Compound, Symmetry, System, Functional, Remark, Result
AgO3Se, "P21/m, #11", -, HSE, without LO-TO splitting, highest optical phonon frequency at Γ 867 cm-1
MgSc5Zn6, "Immm, #71", -, r²SCAN, -, bulk modulus B_0 78 GPa
inverse Heusler Mn2RuSn, -, -, PET-OMat-S (machine-learned potential), -, ΔE_f 0.02 eV per atom
P4/nmm SnO(001) on I-43d Bi4Si3O12(100), -, -, r2SCAN+rVV10, -, smallest cross-interface atomic separation 2.03 Å
CoGeLiO4, "Imma, #74", -, r2SCAN+U, -, E_above_hull 0.0 meV atom⁻¹; density 5.16 g/cm^3
TiRh3Al2, P4/mmm, -, r²SCAN, -, mean imaginary part of the interband dielectric function from 800 to 2500 nm 26
Li3N3SrV, "R-3, #148", -, r²SCAN, -, ab-plane hole mass 18 m_e
Pt2RhS6, "C2/m, #12", -, r2SCAN+rVV10, -, σ_abs/V for a small spherical nanoparticle in water at λ = 400–700 nm 9.4 μm²/μm³; σ_abs/V for a small spherical nanoparticle in water at λ = 700–1350 nm 4.9 μm²/μm³
AlRh3Zn2, "Cmmm, #65", -, r²SCAN, -, imaginary part of the interband dielectric function at 0.5 eV 24; imaginary part of the interband dielectric function at 0.75 eV 16; imaginary part of the interband dielectric function at 1 eV 14; imaginary part of the interband dielectric function at 1.25 eV 13; imaginary part of the interband dielectric function at 1.5 eV 12; imaginary part of the interband dielectric function at 2 eV 13
Au2La3Sb3, "P63/mmc, #194", -, r2SCAN+rVV10, -, N(E_F) with SOC 0.07 per eV per atom
HfNbSn (001) surface, "I4/mmm, #139", 15.2 Å slab, r²SCAN, -, average distance from each atom to its closest neighbor 2.874 Å; geometric slab thickness excluding atomic radii 12.16 Å; shortest interatomic distance d_min 2.866 Å
CuI4K5, "I4/mmm, #139", -, r2SCAN+rVV10, -, total magnetic moment per atom 0.00 Bohr magnetons per atom
MnSe4Zr2 (100) surface, "C2/m, #12", terminated by half a plane of Mn over 2 Se, r²SCAN, -, work function Φ 3.31 eV
As2CuK3Rb2, "P63/mmc, #194", -, r2SCAN+rVV10, -, ab-plane hole mass 2.2 m_e; effective hole mass along the crystallographic c axis 25 m_e
Ba2NiSi3, "P-62m, #189", -, r²SCAN, -, Ba 5d contribution to N(E_F) in states per eV per Ba atom 0.57; Ni 3d contribution to N(E_F) in states per eV per Ni atom 0.35; Si 3p contribution to N(E_F) in states per eV per Si atom 0.30
Ag2In3La, "Immm, #71", -, r²SCAN, -, mean atoms-in-molecules (AIM) basin volume for La 23.8 Å^3; mean atoms-in-molecules (AIM) basin volume for Ag 23.4 Å^3; mean atoms-in-molecules (AIM) basin volume for In 25.3 Å^3
orthorhombic Nb2Ni4O9, "Pbcn, #60", -, r2SCAN+U, -, E_above_hull 12 meV atom⁻¹; density 5.90 g/cm^3
BaO6SnTe, "P-31c, #163", -, r²SCAN, -, bulk modulus B_0 94 GPa
W2TiC3, Cm, -, GGA-PBEsol, -, "density of states within about 0.2 eV of the Fermi energy 0.575 states/eV per atom; direction-averaged ω_p 2.950 eV; bulk resistivity × MFP, directional mean 16.35 10⁻¹⁶ Ω m²"
La2OS2, "Pnma, #62", -, r²SCAN, -, "single-axis rms displacement u_rms (La, 298 K) 0.087 Å; single-axis rms displacement u_rms (O, 298 K) 0.089 Å; single-axis rms displacement u_rms (S, 298 K) 0.099 Å"
La3Ni, Pnma, -, r²SCAN, -, ρ × λ (worst axis) 30.1 ×10⁻¹⁶ Ω m²
Cl3InTl, "R3, #146", ε_biax = +0.75% in the (0001) plane, GGA-PBEsol, -, lattice parameter a 7.608 Å; c 18.62 Å; density 4.543 g/cm^3; average distance from each atom to its closest neighbor 2.709 Å; minimum distance from Cl to its nearest neighbors 2.518 Å; distance from chlorine to the furthest atom in its first coordination sphere 2.558 Å
BeGe2N4Zn, "I-4, #82", substitutional C impurity at the N site (C_{N}), r2SCAN with HSE06 band edges, further charges may be stable, photoluminescence linewidth at room temperature for recombination of a conduction-band electron with the defect in charge state 0 0.52 eV
Sc4CNO2, I4/mmm, -, GGA-PBEsol, without LO-TO splitting, highest optical phonon frequency at Γ 562 cm-1
Ruddlesden-Popper Zn2K3F7, -, "K-on-Zn antisite, growth conditions giving the lowest defect formation energy", r2SCAN with HSE06 band edges, further charges may be stable, formation energy (E_F = E_g/2) 0.49 eV
Fe2MnGe, F-43m, -, r²SCAN, -, mean Bader charge on iron atoms 0.06 e; mean Bader charge on manganese atoms 0.43 e; mean Bader charge on germanium atoms -0.54 e
FS2SbSr, "P4/nmm, #129", -, r2SCAN+rVV10, -, electron effective mass for density of states calculations 0.93 m_e; effective density of states in the conduction band at room temperature 2.3e+19 cm⁻³; energy of the next conduction band above the lowest one 0.00 eV; hole effective mass m_h* 0.079 m_e; density of states effective mass of holes 0.64 m_e; effective density of states at the valence band edge at room temperature 1.3e+19 cm⁻³
Ni3CuN, Pm-3m, "(100) surface, no spin", r²SCAN, -, surface energy γ 1.71 J m⁻²
amorphous Ta55Al18Nb16Hf11 oxide, -, -, r2SCAN+rVV10, a learned potential made the glass, average Born dynamical charge of aluminum 3.30 e; average Born dynamical charge of hafnium 5.30 e; average Born dynamical charge of niobium 5.83 e; average Born dynamical charge of oxygen -2.33 e; average Born dynamical charge of tantalum 5.83 e
PdCoO2(01-15) (R-3m)/Zr5Al3C(0001) (P63/mcm) stack, -, -, r2SCAN+rVV10, -, work of separation 4.54 J m⁻²; smallest cross-interface atomic separation 1.72 Å; work function difference (film minus the substrate) 0.0409 eV
Pd2Sn2Sr, "I4/mmm, #139", -, r²SCAN, -, palladium 4d occupation number per atom 9.4; E_F-referenced center of mass of the occupied Pd 4d partial DOS -3.17 eV; tin 5s occupation number per atom 1.5; E_F-referenced center of mass of the occupied Sn 5s partial DOS -7.58 eV; tin 5p occupation number per atom 3.0; E_F-referenced center of mass of the occupied Sn 5p partial DOS -2.75 eV
Ag3AuO2, "R-3m, #166", -, r²SCAN, -, static k value 9.0